Computed values

Calculations on Au2In4Pb (I4mm, No. 107) with PET-OMAD-S (machine-learned potential) yield a bulk modulus of 51 GPa.
With PET-MAD-S 1.6 (machine-learned potential), we obtain for Cu2HgSiSeTe3 (Cm, No. 8) (ordering with Cm symmetry, 50% of pairs unlike) a heat of formation of -0.12 eV atom⁻¹.
With r2SCAN+rVV10, we obtain for AgAl3As2Te2 (P-4m2) (at 600 K) a cubic anharmonic force as a percentage of the harmonic force at classical thermal displacements of 26, a Γ_4ph as a percentage of Γ_total for heat-carrying phonons of 32 and a percentage contribution of tunneling to thermal conductivity of 11.
With r2SCAN+U, we obtain for MgCoSnO4 (Imma) (at 600 K) a phonon frequency below which 50% of the heat is carried for a grain size of 100 nm of 86 cm-1 and a phonon frequency below which 90% of the heat is carried for a grain size of 100 nm of 258 cm-1.
Calculations on WSnPt2S8 (C2/m) with DFT-LDA (remark: doubtful: it includes the strain energy of another functional's geometry) yield a heat of formation of -0.46 eV atom⁻¹.
With HSE06 hybrid DFT, we obtain for a (10-10)-oriented surface of SrIrZn2 (P63/mmc, No. 194) (film 11.2 angstroms in thickness) a theoretical VBM–CBM gap of 0.00 eV.
Calculations on p-type carriers in SrSiP2 (I-42d, No. 122) with r2SCAN + spin-orbit coupling yield a Seebeck coefficient at 600 K and a carrier concentration of 1e+18 cm⁻³ of 491 μV/K, a Seebeck coefficient at 600 K and a carrier concentration of 1e+19 cm⁻³ of 296 μV/K, a Seebeck coefficient at 600 K and a carrier concentration of 1e+20 cm⁻³ of 125 μV/K and a Seebeck coefficient at 600 K and a carrier concentration of 1e+21 cm⁻³ of 51 μV/K.
Calculations on USb2O6 (C2/m) with r2SCAN+rVV10 yield a second-order elastic constant C46 of 6.9 GPa.
With WC, we obtain for In2SnGeS4 (P2/m) an electronic DOS in a window of about ±0.2 eV centered on the Fermi energy of 0.419 states/eV per atom.
Calculations on Zr4TiZn7 (P-1, No. 2) with r2SCAN meta-GGA yield an electric field gradient (EFG) Vzz at titanium nuclei of -2.75 ×10²¹ V/m², an EFG asymmetry parameter η at the Ti site of 0.91, an absolute value of eQV_zz/h at the titanium nucleus of 16.4 MHz and a highest-frequency Ti NQR line of 3.20 MHz.
With r2SCAN meta-GGA, we obtain for B4CO4 (I-4, No. 82) (remark: signs depend on the cell's orientation) a d14 of 1.6 pC/N, a d15 of -2.0 pC/N, a d31 of -1.0 pC/N and a d36 of 1.4 pC/N.
With DFT-LDA, we obtain for Ca2WO5 (C2) (remark: doubtful: it includes the strain energy of another functional's geometry) a heat of formation of -3.05 eV atom⁻¹.
With r2SCAN meta-GGA, we obtain for Ti6Si2B (P-62m, No. 189) a root-mean-square displacement of Ti along one axis at 298 K of 0.061 Å, a root-mean-square displacement of Si along one axis at 298 K of 0.066 Å and a root-mean-square displacement of B along one axis at 298 K of 0.076 Å.
With GGA-PBEsol, we obtain for SrAg2S2 (I41/amd, No. 141) (+0.75% uniaxial deformation along [100]) a mh* (harmonic average over directions) of 0.412 m0, an energy difference ΔE with respect to the unstrained lattice of 0.198 meV/atom and a σ (uniaxial, tension positive) of 0.442 GPa.
With r2SCAN meta-GGA, we obtain for SrLa3Mg4 (Pmmm) a second-order elastic constant C11 of 40.1 GPa, a second-order elastic constant C12 of 25.5 GPa, a second-order elastic constant C13 of 25.4 GPa, a second-order elastic constant C22 of 64.3 GPa, a second-order elastic constant C23 of 1.3 GPa and a second-order elastic constant C33 of 64.8 GPa.
Calculations on Ba2GaBiSb (Pmmn, No. 59) with r2SCAN+rVV10 yield a (ρλ)_max (worst transport axis) of 183 ×10⁻¹⁶ Ω m².
Calculations on a dilute solid solution of zinc in SmRhSn (P-62m, No. 189) with r2SCAN meta-GGA (remark: it replaces Sn; with a chemical potential of -1.19 eV for the replaced atom) yield a dissolution energy from the elemental solute of -0.41 eV.
Calculations on a (31-2)-oriented surface of NiMn4O8 (C2/m, No. 12) (O termination above O and Mn, from the bulk band edges) with r2SCAN+U yield a CBM depth below vacuum of 4.87 eV.
Calculations on Hf2TiRu (P4/mmm, No. 123) (under biaxial strain of +1.5% in the (001) plane) with GGA-PBEsol (remark: doubtful) yield an energy difference ΔE with respect to the unstrained lattice of 4.832 meV/atom.
With rev-vdW-DF2, we obtain for ScRhPtSn (I-4m2, No. 119) an atomic volume of 17.3 Å3/atom.
Calculations on La3AlS6 (Cmc21, No. 36) with r2SCAN+rVV10 yield a mass-specific isochoric heat capacity at 298 K of 0.357 J g⁻¹ K⁻¹.
With r2SCAN+rVV10 with HSE06 band edges, we obtain for cubic HfPdSn (110) grown on tetragonal ZrO2 (100) a VBM of HfPdSn relative to ZrO2 of 4.06 eV and a CBM of HfPdSn relative to ZrO2 of -1.06 eV.
With r2SCAN+rVV10, we obtain for glassy Al0.8Sc0.12La0.08O1.5 (remark: a learned potential made the glass; this method failed its lab check; its conductivities tend to be low) a harmonic (Allen-Feldman) thermal conductivity at 600 K of 1.48 W/m-K.
Calculations on Zr3C2N (P-3m1, No. 164) with r2SCAN meta-GGA yield a heat of formation of -1.37 eV atom⁻¹.